{"formula": "SrMo₂O₁₆P₄", "sg": "P2₁/c, monoclinic", "xc": "r²SCAN+U", "total spin moment [μB/formula unit]": 0.00}
{"formula": "CoNiSi2", "sg": "P21", "xc": "PBEsol", "total spin moment [μB/formula unit]": 0.00}
{"formula": "GaFe₃C", "sg": "Pm-3m, cubic", "xc": "OFR2", "total spin moment [μB/formula unit]": 0.00}
{"formula": "GdIr2", "sg": "P63/mmc", "xc": "PBE", "total spin moment [μB/formula unit]": 7.0}
{"formula": "HgKCsSe₂", "sg": "Pmc2₁, orthorhombic", "xc": "r²SCAN+rVV10", "total spin moment [μB/formula unit]": 0.00}
{"formula": "HfTa2Se6", "sg": "C2/m", "xc": "r²SCAN+rVV10", "total spin moment [μB/formula unit]": 0.00}
{"formula": "Co₄IrSc", "sg": "F-43m, cubic", "xc": "LDA", "remark": "another spin order may be lower", "total spin moment [μB/formula unit]": 6.47}
{"formula": "Zn₃Co₂O₅", "sg": "P-1, triclinic", "xc": "r2SCAN", "total spin moment [μB/formula unit]": 0.00}